r²SCAN predicts that KTi3N4 (P6_3/mmc, no. 194) has a formation energy of -1.5 eV atom⁻¹.
optB88-vdW predicts that Au2CuSnTe4 (I-42m, no. 121) (remark: doubtful: it includes the strain energy of another functional's geometry) has a formation energy of -0.1 eV atom⁻¹.
r²SCAN+U gives LaCeAl2O6 (R32, no. 155) a formation energy of -3.7 eV atom⁻¹.
r²SCAN predicts that SrZn2MoN4 (I-42d) has a formation energy of -0.4 eV atom⁻¹.
r²SCAN+U+rVV10 predicts that Cs2CoCl4 (Pnma, no. 62) has a formation energy of -1.8 eV atom⁻¹.
r²SCAN gives CuAu3Ga2 (Pmmn, no. 59) a formation energy of -0.1 eV atom⁻¹.
r²SCAN+rVV10 gives Na3CeNp2Te6 (C2/m, no. 12) a formation energy of -1.4 eV atom⁻¹.
r²SCAN gives RhNiP (P4/nmm, no. 129) a formation energy of -0.7 eV atom⁻¹.
revPBE+D3 predicts that NbS2Cl2 (C2/m) has a formation energy of -1.1 eV atom⁻¹.
r²SCANh gives Bi2O3 (C2/m) a formation energy of -1.1 eV atom⁻¹. When Bi2O3 (P21/c) is measured, the formation enthalpy is -1.19 eV/atom.
r²SCAN gives Ag4Zn5Al2 (P2/m, no. 10) a formation energy of 0.1 eV atom⁻¹.
HSE06+D3 predicts that K2BaSb2 (R-3m, no. 166) has a formation energy of -0.7 eV atom⁻¹.
r²SCAN gives AcZnPa2N5 (I4/mcm, no. 140) a formation energy of -1.5 eV atom⁻¹.
MACE-MPA-0 (a learned potential that was trained on PBE), at its own relaxed structure and not DFT's predicts that A15 V3Si (Pm-3n) has a formation energy of -0.5 eV atom⁻¹. Measurements on it find a formation enthalpy of -150.7 kJ/mol (cubic).
r²SCAN gives TiNbSi2As2 (P4mm, no. 99) a formation energy of -0.7 eV atom⁻¹.
r²SCAN+U predicts that Cu31AuO48 (R3, no. 146) has a formation energy of -0.5 eV atom⁻¹.